Simulation summary

Sn3S4 (C2/m) was studied in a photodiode's simulation (drift-diffusion, with HSE06's gap and carriers and r²SCAN+rVV10's spectrum), where its photodiode 3 dB bandwidth equals 7.34 GHz, its bandwidth-efficiency product (BEP) equals 7.27 GHz, its saturation current density J_sat equals 1448.5 A/cm² and its QE at 980 nm equals 99 %.

Within a photodiode's simulation (drift-diffusion from r²SCAN and HSE06, with an input set by hand), ordered Ge0.5Si0.5O2 (P3_121) (wavelength: 193, thickness: 2000, diameter: 80, bias: 5, gap: HSE06, bands: semilocal, hole mobility: 0.7, shift: -0.81) (remark: with an input set by hand) is found to have a photodiode 3 dB bandwidth of 0.13 GHz, a QE at 193 nm of 63 %, a bandwidth-efficiency product (BEP) of 0.08 GHz and a saturation current density J_sat of 26.4 A/cm².

Within a photodiode's simulation (drift-diffusion, with HSE06's gap and AMSET on r²SCAN's bands), spinel cadmium aluminum oxide (remark: for evenly absorbed light, since the calculation absorbs none) is found to have a photodiode 3 dB bandwidth of 2.72 GHz and a saturation current density J_sat of 466.6 A/cm².